Calculated properties

[optB88-vdW] trigonal TiZrS4 [P-3m1, #164]: unit cell volume = 125.8 Å³, number of atoms in the cell = 6
[HSE] tetragonal AlCd2AgTe4 [I-42m, #121]: unit cell volume (16 atoms) = 528.8 Å³
[r²SCAN] antifluorite rubidium oxide: unit cell volume (12 atoms) = 307.2 Å³
[GGA-PBE] rhombohedral Ir4GeSi [R-3m, #166]: unit cell volume (hexagonal axes) = 280.8 Å³, number of atoms in the cell = 18
[GGA-PBE] monoclinic HfCrScO5 [Cc, #9]: unit cell volume = 381.1 Å³, number of formula units Z = 4, volume per atom = 11.91 Å³
[DFT-LDA] tetragonal TiZr3O8 [I-42m, #121]: unit cell volume (24 atoms) = 255.3 Å³, volume per atom = 10.64 Å³
[r²SCAN] SrAu3Ga [P63/mmc]: unit cell volume (10 atoms) = 220.1 Å³
[GGA-PBEsol] K2SnZn2Te4 [C2/m]: unit cell volume = 571.2 Å³, number of atoms in the cell = 18, volume per atom = 31.73 Å³
[r²SCAN] ilmenite silver antimonate: unit cell volume (hexagonal axes) = 414.3 Å³, number of formula units Z = 6, volume per atom = 13.81 Å³
[HISS] Au3NbSeS2Te [Cm]: unit cell volume (Z = 2) = 442.1 Å³, volume per atom = 27.63 Å³
[r²SCAN] monoclinic GaZn3Mg3 [C2/m, #12]: unit cell volume (28 atoms) = 493.9 Å³, volume per atom = 17.64 Å³
[PBE+D3(BJ)] alpha-magnesium chloride: unit cell volume (hexagonal axes, Z = 3) = 199.1 Å³
[r²SCAN] hexagonal PdFe2 [P6_3/mmc, #194]: unit cell volume = 156.4 Å³, number of formula units Z = 4
[DFT-LDA] Sn3HfS3Se5 [P3m1]: unit cell volume (Z = 1) = 278.7 Å³
[r²SCAN+rVV10] tetragonal Al4RhY2Ge2 [I4/mmm, #139]: unit cell volume (Z = 2) = 340.8 Å³
[r²SCAN] orthorhombic Nb6TaSb [Amm2, #38]: unit cell volume (16 atoms) = 293.0 Å³
[GGA-PBE] GeSiN2O [Cm]: unit cell volume = 132.9 Å³, number of formula units Z = 2
[r²SCAN] orthorhombic W6Th2BaSi6C3 [Cmmm, #65]: unit cell volume (36 atoms) = 590.0 Å³
[r²SCAN] monoclinic BiAu3Te4 [C2/m, #12]: unit cell volume = 442.7 Å³, number of formula units Z = 2
[r²SCAN] tetragonal Cu2SiO4 [I-42m, #121]: unit cell volume (Z = 2) = 159.5 Å³
[r²SCAN] rhombohedral Sn20Au3Ba4 [R3m, #160]: unit cell volume (hexagonal axes) = 2609 Å³, number of atoms in the cell = 81
[r²SCAN] NdAl3(BO3)4 [R32]: unit cell volume (hexagonal axes) = 551.4 Å³, number of formula units Z = 3, volume per atom = 9.190 Å³
[r²SCAN+D4] monoclinic BiSbCl6 [P2_1, #4]: unit cell volume (Z = 2) = 444.3 Å³, volume per atom = 27.77 Å³
[r²SCAN+rVV10] cubic BiPd2Li [Fm-3m, #225]: unit cell volume = 269.9 Å³, number of atoms in the cell = 16, volume per atom = 16.87 Å³
[GGA-PBEsol] tetragonal Ag2HgSiS4 [I-42m, #121]: unit cell volume = 347.4 Å³, number of atoms in the cell = 16
[PET-OMat-S (machine-learned potential)] trigonal WSiC2 [P3m1, #156]: unit cell volume (4 atoms) = 46.98 Å³
[r²SCAN+rVV10] trigonal Hf2TlAsSe2 [P-3m1, #164]: unit cell volume (Z = 1) = 143.5 Å³
[DFT-LDA] K2AuP [Cmcm]: unit cell volume = 410.6 Å³, number of atoms in the cell = 16
[r²SCAN] tetragonal In2LaCa [I4/mmm, #139]: unit cell volume = 473.1 Å³, number of formula units Z = 4, volume per atom = 29.57 Å³
[rev-vdW-DF2] ScGe2SbS5 [P3m1]: unit cell volume = 192.2 Å³, number of atoms in the cell = 9
[PET-OMat-S (machine-learned potential)] monoclinic Ni2Co2Zr3Sr3 [Cm, #8]: unit cell volume (Z = 2) = 475.2 Å³
[r²SCAN+rVV10] monoclinic Ge2Te3 [C2, #5]: unit cell volume (20 atoms) = 676.0 Å³